Calculated properties

Task: estimate the a dielectric-dependent hybrid+SOC result for the SrZr$_{0.5}$Ti$_{0.5}$O$_{3}$/strontium hafnate heterojunction on a (001) SrZr$_{0.5}$Ti$_{0.5}$O$_{3}$ substrate (remark: this method failed a lab check: barrier for electrons).
Answer: conduction band offset of SrHfO$_{3}$ with respect to SrZr$_{0.5}$Ti$_{0.5}$O$_{3}$ 1.442 eV

Task: estimate the HSE06+SOC result for the Al$_{0.25}$Ga$_{0.75}$As$_{0.25}$Sb$_{0.75}$/In$_{0.8125}$Al$_{0.0625}$Ga$_{0.125}$As heterojunction on a (001) InP substrate.
Answer: conduction band offset of In$_{0.8125}$Al$_{0.0625}$Ga$_{0.125}$As with respect to Al$_{0.25}$Ga$_{0.75}$As$_{0.25}$Sb$_{0.75}$ -0.966 eV, valence band offset of Al$_{0.25}$Ga$_{0.75}$As$_{0.25}$Sb$_{0.75}$ with respect to In$_{0.8125}$Al$_{0.0625}$Ga$_{0.125}$As 0.490 eV, theoretical bandgap of Al$_{0.25}$Ga$_{0.75}$As$_{0.25}$Sb$_{0.75}$ 0.999 eV and theoretical bandgap of In$_{0.8125}$Al$_{0.0625}$Ga$_{0.125}$As 0.522 eV

Task: estimate the HSE06+SOC result for the AlAsP (P fraction 0.375)/AlGaAs (Al fraction 0.8125) heterojunction on a (001) GaAs substrate.
Answer: conduction band offset of Al$_{0.8125}$Ga$_{0.1875}$As with respect to AlAs$_{0.625}$P$_{0.375}$ 0.269 eV, valence band offset of AlAs$_{0.625}$P$_{0.375}$ with respect to Al$_{0.8125}$Ga$_{0.1875}$As -0.237 eV, theoretical bandgap of AlAs$_{0.625}$P$_{0.375}$ 1.935 eV and theoretical bandgap of Al$_{0.8125}$Ga$_{0.1875}$As 1.967 eV

In experiments on the interface of Si with Ge, the conduction band offset is 0.24 eV (in size, 298 K, n-Ge on p-Si heterojunction, capacitance-voltage) and the valence band offset is 0.22 eV (in size, 298 K, n-Ge on p-Si heterojunction, capacitance-voltage).
Task: estimate the HSE06+SOC result for Ge/Si on Si0.65625Ge0.34375(110).
Answer: conduction band offset of Si with respect to Ge -0.360 eV, valence band offset of Ge with respect to Si 0.905 eV, theoretical bandgap of Ge 0.477 eV and theoretical bandgap of Si 1.023 eV

Task: estimate the HSE06+SOC result for the AlGaAs (Al fraction 0.9375)/SiGe (Ge fraction 0.9375) heterojunction on a (110) Si$_{0.0625}$Ge$_{0.9375}$ substrate (remark: this method failed a lab check: barrier for electrons).
Answer: conduction band offset of Si$_{0.0625}$Ge$_{0.9375}$ with respect to Al$_{0.9375}$Ga$_{0.0625}$As -0.013 eV

Task: estimate the a dielectric-dependent hybrid+SOC result for the silver tantalate/La$_{0.5}$Y$_{0.5}$Al$_{0.25}$In$_{0.75}$O$_{3}$ heterojunction on a (001) GdScO$_{3}$ substrate (remark: this method failed a lab check: barrier for electrons).
Answer: conduction band offset of La$_{0.5}$Y$_{0.5}$Al$_{0.25}$In$_{0.75}$O$_{3}$ with respect to AgTaO$_{3}$ 1.493 eV

Task: estimate the a dielectric-dependent hybrid+SOC result for the lead titanate/Ba$_{0.5}$Sr$_{0.5}$TiO$_{3}$ heterojunction on a (001) NdGaO$_{3}$ substrate (remark: this method failed a lab check: barrier for electrons).
Answer: conduction band offset of Ba$_{0.5}$Sr$_{0.5}$TiO$_{3}$ with respect to PbTiO$_{3}$ -0.008 eV

Q: What does a dielectric-dependent hybrid+SOC give for the La$_{0.5}$Bi$_{0.5}$ScO$_{3}$/potassium tantalate heterojunction on a (001) PbTiO$_{3}$ substrate (remark: this method failed a lab check: barrier for electrons)?
A: The conduction band offset of KTaO$_{3}$ with respect to La$_{0.5}$Bi$_{0.5}$ScO$_{3}$ is -1.084 eV.

Task: estimate the a dielectric-dependent hybrid+SOC result for the β-(Al0.125Ga0.875)2O3/β-Al0.5In0.25Ga1.25O3 heterojunction on a ($\bar{2}$01) β-(Al0.125Ga0.875)2O3 substrate.
Answer: conduction band offset of β-Al0.5In0.25Ga1.25O3 with respect to β-(Al0.125Ga0.875)2O3 0.0825 eV, theoretical bandgap of β-(Al0.125Ga0.875)2O3 5.31 eV and theoretical bandgap of β-Al$_{0.5}$In$_{0.25}$Ga$_{1.25}$O$_{3}$ 5.23 eV

Q: What does HSE06+SOC give for Al0.625Ga0.375As/GaAs on AlAs0.875Sb0.125(001)?
A: The conduction band offset of GaAs with respect to Al$_{0.625}$Ga$_{0.375}$As is -0.372 eV, the valence band offset of Al$_{0.625}$Ga$_{0.375}$As with respect to GaAs is -0.375 eV, the theoretical bandgap of Al$_{0.625}$Ga$_{0.375}$As is 1.860 eV and the theoretical bandgap of GaAs is 1.112 eV.

Task: estimate the HSE06+SOC result for GaAs0.625P0.375/GaAs on GaAs(110).
Answer: conduction band offset of GaAs with respect to GaAs$_{0.625}$P$_{0.375}$ -0.123 eV, valence band offset of GaAs$_{0.625}$P$_{0.375}$ with respect to GaAs -0.121 eV, theoretical bandgap of GaAs$_{0.625}$P$_{0.375}$ 1.55 eV and theoretical bandgap of GaAs 1.30 eV

Task: estimate the HSE06+SOC result for the SiGe (Ge fraction 0.4375)/silicon heterojunction on a (110) Si$_{0.75}$Ge$_{0.25}$ substrate.
Answer: conduction band offset of Si with respect to Si$_{0.5625}$Ge$_{0.4375}$ -0.205 eV, valence band offset of Si$_{0.5625}$Ge$_{0.4375}$ with respect to Si 0.347 eV, theoretical bandgap of Si$_{0.5625}$Ge$_{0.4375}$ 0.911 eV and theoretical bandgap of Si 1.052 eV

Task: estimate the HSE06+SOC result for the HgCdS (Hg fraction 0.6875)/HgZnSe (Hg fraction 0.5) heterojunction on a (001) InP substrate.
Answer: conduction band offset of Hg$_{0.5}$Zn$_{0.5}$Se with respect to Hg$_{0.6875}$Cd$_{0.3125}$S 0.318 eV, valence band offset of Hg$_{0.6875}$Cd$_{0.3125}$S with respect to Hg$_{0.5}$Zn$_{0.5}$Se -0.286 eV, theoretical bandgap of Hg$_{0.6875}$Cd$_{0.3125}$S 0.813 eV and theoretical bandgap of Hg$_{0.5}$Zn$_{0.5}$Se 0.845 eV

Task: estimate the HSE06+SOC result for the In$_{0.125}$Ga$_{0.875}$As$_{0.6875}$P$_{0.3125}$/aluminum arsenide heterojunction on a (001) GaAs substrate.
Answer: conduction band offset of AlAs with respect to In$_{0.125}$Ga$_{0.875}$As$_{0.6875}$P$_{0.3125}$ 0.0627 eV, valence band offset of In$_{0.125}$Ga$_{0.875}$As$_{0.6875}$P$_{0.3125}$ with respect to AlAs 0.469 eV, theoretical bandgap of In$_{0.125}$Ga$_{0.875}$As$_{0.6875}$P$_{0.3125}$ 1.44 eV and theoretical bandgap of AlAs 1.97 eV

Q: What does HSE06+SOC give for the MgSeTe (Te fraction 0.8125)/CdS$_{0.3125}$Se$_{0.125}$Te$_{0.5625}$ heterojunction on a (001) MgSe$_{0.1875}$Te$_{0.8125}$ substrate?
A: The conduction band offset of CdS$_{0.3125}$Se$_{0.125}$Te$_{0.5625}$ with respect to MgSe$_{0.1875}$Te$_{0.8125}$ is -1.21 eV, the valence band offset of MgSe$_{0.1875}$Te$_{0.8125}$ with respect to CdS$_{0.3125}$Se$_{0.125}$Te$_{0.5625}$ is -0.477 eV, the theoretical bandgap of MgSe$_{0.1875}$Te$_{0.8125}$ is 2.88 eV and the theoretical bandgap of CdS$_{0.3125}$Se$_{0.125}$Te$_{0.5625}$ is 1.20 eV.

Task: estimate the HSE06+SOC result for CdS0.125Te0.875/CdSe0.1875Te0.8125 on CdTe(110).
Answer: conduction band offset of CdSe$_{0.1875}$Te$_{0.8125}$ with respect to CdS$_{0.125}$Te$_{0.875}$ 0.00249 eV, valence band offset of CdS$_{0.125}$Te$_{0.875}$ with respect to CdSe$_{0.1875}$Te$_{0.8125}$ 0.0314 eV, theoretical bandgap of CdS$_{0.125}$Te$_{0.875}$ 1.06 eV and theoretical bandgap of CdSe$_{0.1875}$Te$_{0.8125}$ 1.09 eV